First-principles data

r²SCAN + spin-orbit coupling predicts that LiCl5 [Cm] has a valence spin splitting of 0.00 meV and a conduction spin splitting of 0.00 meV.

r²SCAN+rVV10 predicts that TiSnSe3 [Pnma] has an energy of formation of -1.0 eV per atom.

r²SCAN+rVV10 predicts that Ca2HgSb [Amm2] has an energy of formation of -0.9 eV per atom.

r²SCAN+rVV10 with HSE06 band edges gives Ag_In in AgInTeSe [Cc] (in the growth that favours it most) (remark: further charges may be stable) a formation energy with Fermi level in mid gap of 1.06 eV.

r2SCAN gives YSc2Mg6 [P6/mmm] a field gradient Vzz (Y) of 5.25 ×10²¹ V/m², a field gradient's asymmetry (Y) of 0.00, a field gradient Vzz (Sc) of -2.95 ×10²¹ V/m², a field gradient's asymmetry (Sc) of 0.00, a quadrupole coupling size (Sc) of 15.7 MHz and a highest NQR line (Sc) of 3.37 MHz.

r2SCAN predicts that V2W3Al [C2/m] has a states at the Fermi level of 0.69 per eV per atom.

r2SCAN predicts that Ir3InB [Pm-3m] has a colour CIELAB (L*) of 79, a colour CIELAB (a*) of -6, a colour CIELAB (b*) of 5 and a colour CIELAB (C*) of 8.

r²SCAN and r²SCAN+rVV10 predicts that BiGaAl2S6 [C2/c] has a highest polar longitudinal frequency of 555 cm-1.

r2SCAN gives Hf3Zn2 [P4/mmm] a states at the Fermi level per eV per atom of its element (Hf 5d) of 0.63 and a states at the Fermi level per eV per atom of its element (Zn 3d) of 0.010.

PBEsol predicts that Cu2GaAlO4 [P-6m2] has a lowest optical phonon at the zone centre (negative if imaginary) of 35.56 cm⁻¹, a mean electronic relative permittivity of 5.883, a mean lattice thermal conductivity at 300 K of 29.43 W/(m K), a lattice thermal conductivity along the c axis at 300 K of 35.81 W/(m K), a mean lattice thermal conductivity at 300 K with a single isotope of each element of 29.87 W/(m K) and a long-wavelength refractive index (mean over directions) of 2.425.

r²SCAN+rVV10 gives P41212 SiO2(100) on I-43m Li3NbO4(110) a shortest distance across of 1.62 Å.

r2SCAN gives V4PtZn [P4/mmm] an energy of formation of -0.2 eV per atom.

r²SCAN+rVV10 predicts that Cs2PdCrS4 [Fddd] has a nearest neighbours (Cr–S) of 2.13 Å, a nearest neighbours (Pd–S) of 2.37 Å and a nearest neighbours (Cs–S) of 3.40 Å.

HSE06 predicts that In2Si2S3O3 [P1] has a lowest optical phonon at the zone centre (negative if imaginary) of 58.95 cm⁻¹.

HSE06+D3(BJ) gives In2Ga2S3Te [P3m1] a volume of 25 Å³ per atom.

r²SCAN+rVV10 gives Al2O3-Y2O3-HfO2 glass (25.9 mol% Y2O3 and 21.4 mol% HfO2, balance Al2O3) (remark: a learned potential made the glass) an electronic dielectric constant of 3.31 and a static dielectric constant of 13.1.